* MgZn3 in P63/mmc: r2SCAN meta-GGA lowest energy change on exchanging the positions of two dissimilar atoms 0.43 eV
* ZnCuSi in F-43m, on the lattice of AuCuSi: DFT (PBEsol) EPC constant λ 0.414, conduction-electron mean free path at room temperature 11.82 nm
* trigonal Fr2PuBr6 in P-3m1: r2SCAN+rVV10 hole effective mass along the c axis 1.8 m₀
* hexagonal PrAuGe in P6_3mc: optPBE-vdW density of states within about 0.2 eV of the Fermi energy 1.769 states/eV per atom, spin polarization near the Fermi level 92.63 %, maximum local spin moment 2.021 μ_B
* orthorhombic CeAsS in Pnma: r2SCAN meta-GGA Ce 5d PDOS per atom integrated over occupied states 1.9, Ce 4f PDOS per atom integrated over occupied states 1.2, normalized first moment of the occupied Ce 4f projected density of states about E_F -0.43 eV, As 4s PDOS per atom integrated over occupied states 1.7, normalized first moment of the occupied As 4s projected density of states about E_F -10.85 eV, As 4p PDOS per atom integrated over occupied states 3.3
* orthorhombic Y2RuIrZn in Imm2: r2SCAN meta-GGA mean atomic volume 19.9 Å³/atom
* GaSiS3 in P-31m, electrons: HSE06 + spin-orbit coupling thermopower at room temperature for a doping level of 1e+18 cm⁻³ -544 μV/K, thermopower at room temperature for a doping level of 1e+19 cm⁻³ -347 μV/K, thermopower at room temperature for a doping level of 1e+20 cm⁻³ -162 μV/K, thermopower at room temperature for a doping level of 1e+21 cm⁻³ -44 μV/K
* RuZn3 contact on 3C-SiC(110): r2SCAN meta-GGA interfacial energy γ 2.19 J m⁻²
* cubic Sc3TiN4 in Pm-3m, element: Ti: r2SCAN, harmonic lowest zone-center optical phonon frequency from r2SCAN (imaginary modes shown as negative) 224 1/cm, ω_max(Γ) (r2SCAN, no LO-TO splitting) 578 1/cm, r2SCAN frequency of the softest cell-doubling mode (imaginary shown as negative) 171 1/cm, largest-magnitude imaginary frequency in the r2SCAN phonon spectrum (shown as negative, 0 if none) 0 1/cm, phonon cutoff frequency from r2SCAN 673 1/cm, mean phonon wavenumber at the r²SCAN level 389 1/cm
* monoclinic Sc3MgN in Pm: r2SCAN meta-GGA PDOS(E_F) of scandium 3d orbitals per eV per atom of Sc 0.88, PDOS(E_F) of nitrogen 2p orbitals per eV per atom of N 0.044
* EuNiO3 in Pnma: r2SCAN+U density ρ 7.91 g cm⁻³
* tetragonal Ta2NbPt in P4/mmm: DFT (PBEsol) heat of formation -0.34 eV per atom